r2SCAN+rVV10 run on NaBi2 intermetallic (space group P4/mmm) finished: volume of the unit cell = 90.42 Å³, number of formula units Z = 1, volume per atom = 30.14 Å³
LAK run on SiTi (space group I-4m2) finished: volume of the unit cell = 64.82 Å³, number of atoms in the cell = 4
PET-OMAD-S (machine-learned potential) run on MgAg6Zn intermetallic (space group P4/mmm) finished: volume of the unit cell = 131.1 Å³, number of formula units Z = 1
r2SCAN meta-GGA run on Cd5ZnSe6 (space group P3m1) finished: volume of the unit cell = 333.6 Å³, number of atoms in the cell = 12
r2SCAN meta-GGA run on ordered K0.5Na0.5H (space group R-3m) finished: volume of the unit cell (hexagonal axes, 12 atoms) = 216.2 Å³
optB88-vdW run on CdPSe3 (space group R-3) finished: volume of the unit cell (hexagonal axes) = 746.6 Å³, number of atoms in the cell = 30, volume per atom = 24.89 Å³
r2SCAN meta-GGA run on DyHoErYO6 (space group Ibca) finished: volume of the unit cell (80 atoms) = 1173 Å³, volume per atom = 14.66 Å³
DFT (PBEsol) run on TiNiAl2 intermetallic (space group P4/mmm) finished: volume of the unit cell (Z = 1) = 54.81 Å³, volume per atom = 13.70 Å³
BEEF-vdW run on Ca2Au2Cd3 intermetallic (space group C2/m) finished: volume of the unit cell = 351.6 Å³, number of formula units Z = 2
PET-OMat-S+D3(BJ) (machine-learned potential) run on TiSiO4 (space group I41/amd) finished: volume of the unit cell = 235.1 Å³, number of atoms in the cell = 24
PET-OMAD-S (machine-learned potential) run on CdZn5O6 (cadmium zinc oxide) (space group C222) finished: volume of the unit cell (Z = 2) = 298.3 Å³, volume per atom = 12.43 Å³
r2SCAN meta-GGA run on TaWCo3Al3 intermetallic (space group Pmm2) (remark: doubtful) finished: volume of the unit cell = 108.9 Å³, number of formula units Z = 1, volume per atom = 13.62 Å³
HSE06 hybrid DFT run on KRb4CuO2Se (space group P4/mmm) finished: volume of the unit cell (Z = 1) = 278.9 Å³
PET-OMat-S (machine-learned potential) run on YZrFeAl3 intermetallic (space group R3m) finished: volume of the unit cell (hexagonal axes) = 322.0 Å³, number of atoms in the cell = 18
PET-MAD-S 1.6 (machine-learned potential) run on Zn2Li2SbP (space group P-4m2) finished: volume of the unit cell = 109.3 Å³, number of formula units Z = 1
r2SCAN meta-GGA run on Sr8Co3N8 (space group C2/m) finished: volume of the unit cell (Z = 2) = 714.0 Å³